First-principles data

Formula, Space group, Method, Remark, Result
VW3Se6Te2, Pmm2, PBE+D3(BJ), -, unit cell volume (12 atoms) 248.3 Å³; volume per atom 20.69 Å³
ordered Ga0.5In0.5N, P-62m, rev-vdW-DF2, -, conventional cell volume 209.7 Å³; number of atoms in the cell 12
Co2Cs2As2O7, Cm, PBE+U, -, volume of the conventional unit cell 528.3 Å³; number of atoms in the cell 26
Al12MoNb2, Cm, SevenNet-l3i5 (machine-learned potential), -, unit-cell volume (Z = 2) 499.5 Å³
ordered Ge0.8Sn0.1Si0.1, Cm, PET-OMAD-S (machine-learned potential), -, unit-cell volume 470.1 Å³; number of atoms in the cell 20; volume per atom 23.51 Å³
Sn2S3, R-3, r²SCAN+rVV10, -, "unit cell volume (hexagonal axes, 30 atoms) 748.9 Å³"
GaInSc2N4, Pmmm, LDA, -, volume of the unit cell 87.39 Å³; number of formula units Z 1; volume per atom 10.92 Å³
Hg3Se2F2, I2_13, HSE06+D3, -, unit cell volume 576.8 Å³; number of atoms in the cell 28; volume per atom 20.60 Å³
GaAl2PO7, Cm, BEEF-vdW, -, unit cell volume 237.8 Å³; number of formula units Z 2
SiSbSe3, R-3, HSE06+D3(BJ), -, conventional cell volume (hexagonal axes) 741.1 Å³; number of formula units Z 6
YLuPdZnO6, R3, BEEF-vdW, -, "unit cell volume (hexagonal axes, Z = 3) 370.7 Å³"
CoBaS2, Cmcm, r²SCAN+rVV10, -, conventional cell volume (Z = 4) 373.4 Å³; volume per atom 23.34 Å³
Y5SiTe5, C2/m, r²SCAN+rVV10, -, unit cell volume (22 atoms) 673.2 Å³
Sb3AuO6, P2/m, MACE-MPA-0 (machine-learned potential), -, volume of the conventional unit cell 156.4 Å³; number of formula units Z 1; volume per atom 15.64 Å³
PbRhMg2, F-43m, r2SCAN, -, conventional cell volume (16 atoms) 298.2 Å³; volume per atom 18.64 Å³
WRu2O6, P2/c, r2SCAN, -, cell volume V (36 atoms) 376.6 Å³
3R-NbS2, R3m, rVV10, -, unit-cell volume (hexagonal axes) 180.2 Å³; number of formula units Z 3
Mo31VO48, R3, r²SCAN+U, -, "unit cell volume (hexagonal axes, Z = 3) 2875 Å³"
AuLiNi6Pt4, I4/mmm, r2SCAN, doubtful, unit-cell volume (Z = 2) 311.7 Å³
IrTe2, C2/m, PBE, -, volume of the conventional unit cell 456.4 Å³; number of atoms in the cell 18
ZrSc3N, P-3m1, r2SCAN, -, unit cell volume (80 atoms) 1522 Å³
ordered AlP0.5As0.5, P-4m2, PBE+D3(BJ), -, unit cell volume 86.07 Å³; number of atoms in the cell 4
CoSe, P6_3/mmc, PBE, -, unit cell volume 58.55 Å³; number of formula units Z 2; volume per atom 14.64 Å³
TiSI, Pmmn, r²SCAN+rVV10, -, unit-cell volume 150.1 Å³; number of formula units Z 2; volume per atom 25.01 Å³